Computed values

Formula; Space group; Functional; Result
Pd₈In₂Se; Immm; DFT (r2SCAN); "nearest-neighbour Pd–Se distance 2.42 Å; nearest-neighbour Pd–In distance 2.75 Å; distance between nearest palladium atoms 2.77 Å"
LaPdPt₄; P6̄m2; DFT (r2SCAN); "distance between nearest platinum atoms 2.69 Å; nearest-neighbour Pd–Pt distance 2.70 Å; nearest-neighbour La–Pd distance 3.11 Å"
Na₂Cu(OH)₄ (sodium tetrahydroxocuprate(II)); Pna2₁; r2SCAN+U; "nearest-neighbour O–H distance 0.96 Å; nearest-neighbour Cu–O distance 1.95 Å; nearest-neighbour Na–O distance 2.26 Å"
Na₃Bi₂ScS₆; C2/m; DFT (r2SCAN); "nearest-neighbour Sc–S distance 2.63 Å; nearest-neighbour Bi–S distance 2.81 Å; nearest-neighbour Na–S distance 2.86 Å"
K₃AlSe₃; P2₁/c; r2SCAN+rVV10; "nearest-neighbour Al–Se distance 2.35 Å; nearest-neighbour K–Se distance 3.21 Å"
Ca₅YTe₆; C2/m; r2SCAN+rVV10; "nearest-neighbour Y–Te distance 3.11 Å; nearest-neighbour Ca–Te distance 3.14 Å"
full-Heusler Mn₂TiAl; -; DFT (r2SCAN); "nearest-neighbour Mn–Al distance 2.59 Å; nearest-neighbour Mn–Ti distance 2.59 Å"
La₂Ni₃IrGe₄; P4̄m2; DFT (r2SCAN); "nearest-neighbour Ni–Ge distance 2.41 Å; nearest-neighbour Ir–Ge distance 2.48 Å; nearest-neighbour La–Ni distance 3.20 Å"